r²SCAN+rVV10 gives hole self-trapping in La1 Sb1 Sr1 Te1 (R3m, #160) (remark: no self-trapped carrier was found) a self-trapping energy of 0.00 eV.
r²SCAN+U predicts that F6 Na1 Np1 Tl1 (P-31c, #163) has a volume of 20.0 Å³ per atom.
PBEsol gives cubic double perovskite Sr<sub>2</sub>AlTaO<sub>6</sub> (+1.2% uniaxial strain along [001]) an E(ε) − E(0) of 1.239 meV atom⁻¹ and a uniaxial normal stress (compression negative) of 2.941 GPa.
r²SCAN gives Ni4 Si3 Th2 Zn1 (P-4m2, #115) a theoretical band-gap energy (incl. SOC) of 0.00 eV.
MS1 gives Co12 Nb1 Ta1 Ti2 (P4/mmm, #123) (-1.6% uniaxial strain along [100]) a near-Fermi-level density of states (DOS, window half-width ≈ 0.4 eV) of 0.635 states/eV per atom.
r²SCAN+rVV10 gives Cr1 Sb1 Te3 (Pnma, #62) a valence-band separation E<sub>v1</sub> − E<sub>v2</sub> within the VBM spin channel of 0.09 eV.
r²SCAN+rVV10 gives ordered In<sub>0.25</sub>Al<sub>0.75</sub>Te (P6<sub>3</sub>mc, #186) (at 600 K) a median speed of heat-carrying phonons along the highest-κ direction of 1.4 km/s and a median lifetime of heat-carrying phonons along the direction of highest thermal conductivity of 15 ps.
r²SCAN shifted to the HSE06 gap gives F6 Gd1 Rb3 (C2, #5) a lowest photon energy with direct absorption coefficient α<sub>dir</sub> ≥ 1 μm⁻¹ of 8.31 eV, a theoretical offset of the absorption onset above the band gap of 0.42 eV, a lowest photon energy with direct absorption coefficient α<sub>dir</sub> ≥ 10 μm⁻¹ of 9.25 eV, a direct optical absorption coefficient α at λ = 589 nm of 0.00 per μm and a theoretical maximum power conversion efficiency of a 0.5 μm thick solar cell from direct absorption of 0.0 %.
r²SCAN + spin-orbit coupling gives free holes in orthorhombic CaTiO<sub>3</sub> (Pnma, #62) a peak relaxation-time-normalized power factor at 300 K of 31 ×10¹⁰ W/(m K² s), a peak relaxation-time-normalized power factor at 600 K of 48 ×10¹⁰ W/(m K² s) and a peak relaxation-time-normalized power factor at 900 K of 55 ×10¹⁰ W/(m K² s).
r²SCAN gives Ag1 La2 Pd4 Sn3 (P-4m2, #115) an ε<sub>2</sub> at 3 eV excluding the intraband (Drude) term of 8.8 and an ε<sub>2</sub> at 5 eV excluding the intraband (Drude) term of 6.5.
r²SCAN gives the (114) surface of ZnCoS2 (P-4m2) a surface ionisation energy of 5.62 eV.
r²SCAN+rVV10 with HSE06 band edges predicts that N on the Te site (N<sub>Te</sub>) in Ga2 In1 Te3 (C2/m, #12) (site 4i at 0.15 0 0.05) has an unpaired electron count at charge +1 of 0.00, an unpaired electron count at charge 0 of 1 and an unpaired electron count at charge -1 of 0.00.